## BaSr4SnS6 (C2/m)
HSE results
enthalpy of mixing ΔH_mix from the C2/m end members Ba₅SnS₆ and Sr₅SnS₆: 7.526 meV per atom